Within r2SCAN meta-GGA, tetragonal La2NiZn7 in P-4m2 is found to have an absorption of a small sphere in water (400 to 700 nm) of 21 μm²/μm³ and an absorption of a small sphere in water (700 to 1350 nm) of 4.8 μm²/μm³.